DFT results

Compound  Space group  Case  Method  Remark  Result
Cu₂HgGeTeS₃  Cm, No. 8  (110) surface, top layer a half layer of Hg, then Te, from the bulk band edges  HSE06  -  surface ionization energy 4.8 eV
BP  R3m, No. 160  (112̄0) surface  r2SCAN+rVV10  -  surface ionization energy 5.6 eV
Cu₃PSe₃S  Cm, No. 8  (110) surface, top layer a half layer of Cu, then Se, from the bulk band edges  HSE06  -  surface ionization energy 5.1 eV
HgBeS₂  Pna2₁, No. 33  (100) surface, top layer S, then Hg, from the bulk band edges  HSE06  -  surface ionization energy 6.5 eV
K₂Te  Fm3̄m, No. 225  (110) surface, top layer K₂Te, then K₂Te, from the bulk band edges  r2SCAN+rVV10  -  surface ionization energy 4.5 eV
InNbO4  C2/m  (110) surface, ending in O over O and In, from the bulk band edges  HSE06  -  surface ionization energy 8.1 eV
Ag₃NSeO₃  R3c, No. 161  (0001) surface, top layer a half layer of Ag, then 3 O, from the bulk band edges  HSE06  -  surface ionization energy 6.4 eV
As₂Se₂S  R3̄m, No. 166  (101̄7) surface, top layer Se, then As, from the bulk band edges  HSE06  -  surface ionization energy 5.4 eV
Po₃Bi₂  -  2D form, 2L, θ = 180°, Po atop Po  HSE06+D3  -  ionization potential 4.9 eV
ordered Hg₀.₅Zn₀.₅Te  P4̄m2, No. 115  (100) surface, top layer ZnTe, then HgTe, from the bulk band edges  r2SCAN+rVV10  -  surface ionization energy 5.1 eV
rock-salt NaBr  -  (110) surface, top layer a half layer of NaBr, then NaBr, from the bulk band edges  r2SCAN+rVV10  -  surface ionization energy 6.6 eV
β-MgSO₄  -  (110) surface, top layer O, then O, from the bulk band edges  HSE06  -  surface ionization energy 9.6 eV
CuCrZrS₄  Imma, No. 74  (001) surface, top layer Cu, then Cr₂S₄, from the bulk band edges  r2SCAN  -  surface ionization energy 5.5 eV
ordered GeTe₀.₂Se₀.₈  C2/m, No. 12  (510) surface, top layer Ge₅TeSe₄, then Ge₅TeSe₄, from the bulk band edges  HSE06  -  surface ionization energy 4.4 eV
Ba₃Sc₄O₉  R3̄m, No. 166  (022̄7) surface, top layer Ba₃Sc₄O₉, then Ba₃Sc₄O₉, from the bulk band edges  HSE06  -  surface ionization energy 5.2 eV
BaZn₂Si₂O₇  Cmcm, No. 63  (111) surface, top layer Ba, then 2 O, from the bulk band edges  r2SCAN  -  surface ionization energy 5.7 eV
Li4NpO5  I4/m  (110) surface, ending in Li over O and Li, from the bulk band edges  r2SCAN  -  surface ionization energy 5.2 eV
double perovskite LiSm₂OsO₆  -  (010) surface, top layer O, then O, from the bulk band edges  r2SCAN  4f levels left out  surface ionization energy 5.4 eV
Ruddlesden–Popper Sr₃Ti₂O₇  I4/mmm, No. 139  (101) surface, top layer a half layer of O, then TiO, O and Sr, from the bulk band edges  HSE06  -  surface ionization energy 6.0 eV
ordered Mg₀.₂Hg₀.₈Te  I4̄m2, No. 119  (001) surface, top layer a half layer of Hg, then Te and Mg, from the bulk band edges  HSE06  -  surface ionization energy 5.4 eV
ZrGeO₄  I4₁/a, No. 88  (110) surface, top layer O, then O and ZrGe, from the bulk band edges  r2SCAN  -  surface ionization energy 7.8 eV
Ce2(CN2)3  C2/m  (100) surface  r2SCAN+rVV10  -  surface ionization energy 3.6 eV
Ba2SnS4  P21/c  (10-1) surface, ending in 2 S over S, from the bulk band edges  r2SCAN+rVV10  -  surface ionization energy 6.1 eV
Ga8As7P  F-43m  (100) surface, ending in half a plane of Ga over As3P, from the bulk band edges  HSE06  -  surface ionization energy 5.0 eV
SrOs2O6  P-31m  (10-11) surface, 6.8 Å film  r2SCAN+D3(BJ)  -  surface ionization energy 4.1 eV
CaNbF₇  P2₁/m, No. 11  (111̄) surface, top layer F, then 3 F, from the bulk band edges  HSE06  -  surface ionization energy 11.1 eV
Mg₄MnO₅  C2/m, No. 12  (312̄) surface, top layer Mg₄MnO₅, then Mg₄MnO₅, from the bulk band edges  r2SCAN+U  -  surface ionization energy 3.7 eV
CoCrO₃  R3̄, No. 148  (011̄2) surface  r2SCAN  -  surface ionization energy 5.3 eV
Ag₂FeGeSe₄  Pmn2₁, No. 31  (110) surface, top layer Fe, then Se, from the bulk band edges  HSE06  -  surface ionization energy 5.8 eV
Sr₂HfTe₄  Pbam, No. 55  (010) surface, slab thickness = 6.6 Å  N12-SX  -  surface ionization energy 4.6 eV
BaZnOS  Cmcm, No. 63  (100) surface, top layer BaZnOS, then BaZnOS, from the bulk band edges  r2SCAN  -  surface ionization energy 4.5 eV
Cs₂CuF₆  I4/mmm, No. 139  (101) surface, top layer Cs, then 3 F, from the bulk band edges  r2SCAN  -  surface ionization energy 7.3 eV